Simulation summary

formula & space group & method & result \\
\hline
InAl$_3$SbAs$_3$ & Pmm2 & r2SCAN & unit cell volume 206.2 Å³; number of formula units Z 1; volume per atom 25.78 Å³ \\
Y2TaNbSi2 & P-4m2 & PBEsol & unit-cell volume 120.9 Å³; number of formula units Z 1; volume per atom 20.14 Å³ \\
Cs3CdBr5 & I4/mcm & r2SCAN+rVV10 & cell volume V 1404 Å³; number of formula units Z 4 \\
MgB$_4$ & Pnma & PBEsol & volume of the conventional unit cell 176.7 Å³; number of formula units Z 4 \\
Ta$_5$Nb$_3$Pt$_2$ & Amm2 & BEEF-vdW & volume of the conventional unit cell 354.6 Å³; number of atoms in the cell 20 \\
ScP & F$\bar{4}$3m & r2SCANh & unit-cell volume (8 atoms) 207.7 Å³ \\
MgSnSTe & P4/mmm & PBE & unit cell volume 104.3 Å³; number of atoms in the cell 4 \\
C26H10N4S4 & P-1 & r2SCAN+rVV10 & unit cell volume (Z = 1) 506.9 Å³ \\
In$_3$RhO$_6$ & Ia$\bar{3}$ & r2SCAN & unit cell volume (80 atoms) 999.2 Å³ \\
Zr$_3$PtAl$_3$Si$_2$ & P$\bar{6}$2m & HSE12s+SOC & unit-cell volume 151.7 Å³; number of atoms in the cell 9 \\
CaYPd6Au4 & Immm & r2SCAN+SOC & cell volume (Z = 2) 449.9 Å³; volume per atom 18.75 Å³ \\
LaMgSiO$_4$F & C2/c & r2SCAN & conventional cell volume 389.1 Å³; number of formula units Z 4 \\
Sr$_4$NiO$_5$ & Pmmm & r2SCAN+U & volume of the conventional unit cell 308.2 Å³; number of formula units Z 2 \\
BaSr$_3$F$_8$ & C2/m & PET-MAD-S 1.6 (machine-learned potential) & cell volume (24 atoms) 409.7 Å³; volume per atom 17.07 Å³ \\
Ti$_2$Co$_3$Al$_3$ & P4mm & MACE-MPA-0 (machine-learned potential) & unit cell volume (8 atoms) 107.6 Å³; volume per atom 13.46 Å³ \\
NbNiSi & F$\bar{4}$3m & LDA & cell volume (Z = 4) 172.6 Å³ \\
tetragonal perovskite KNbO$_3$ & - & PBE & unit cell volume 67.34 Å³; number of atoms in the cell 5; volume per atom 13.47 Å³ \\
ZnO & P63mc & MACE-MPA-0 (machine-learned potential) & unit cell volume 248.5 Å³; number of atoms in the cell 20; volume per atom 12.42 Å³ \\
Ti$_6$Ni$_{17}$Ge$_4$Si$_3$ & I4/mmm & r2SCAN & unit-cell volume 724.8 Å³; number of atoms in the cell 60 \\
Cs2MgTiS4 & Fddd & PBE & unit-cell volume 2194 Å³; number of formula units Z 8 \\
NiIn$_4$ & Im$\bar{3}$m & r2SCAN & volume of the unit cell (Z = 2) 228.3 Å³; volume per atom 22.83 Å³ \\
D024 TiNi$_3$ & - & MS2 & unit cell volume (16 atoms) 181.0 Å³ \\
InAl$_2$P$_2$Sb & Imm2 & r2SCAN+D3(BJ)-ATM & unit-cell volume 294.7 Å³; number of formula units Z 2; volume per atom 24.56 Å³ \\
Ta6O & C2/c & r2SCAN & volume of the unit cell (Z = 4) 456.7 Å³ \\
V$_6$CO$_2$ & P$\bar{3}$1m & mBEEF & volume of the unit cell 95.63 Å³; number of formula units Z 1 \\
Ge2Sb2Se5 & P-3m1 & rev-vdW-DF2 & unit-cell volume (Z = 1) 226.2 Å³; volume per atom 25.13 Å³ \\
SrP$_3$N$_6$H & P2$_1$/c & r2SCAN & cell volume V (Z = 4) 513.9 Å³ \\
Hg2Zn3S2Se3 & R3m & PBEsol & volume of the conventional unit cell (hexagonal axes) 704.6 Å³; number of formula units Z 3 \\
NaLiBa$_6$N$_2$ & P$\bar{6}$m2 & PET-OMAD-S (machine-learned potential) & unit cell volume 397.5 Å³; number of formula units Z 1 \\
half-Heusler NaCdAs & - & LDA & cell volume 263.7 Å³; number of formula units Z 4 \\
Li2GeSeS2 & Cc & PET-MAD-S 1.6 (machine-learned potential) & volume of the conventional unit cell 513.8 Å³; number of formula units Z 4; volume per atom 21.41 Å³ \\
GeHf$_2$C$_3$ & P3m1 & MACE-MPA-0 (machine-learned potential) & cell volume V (Z = 2) 176.4 Å³ \\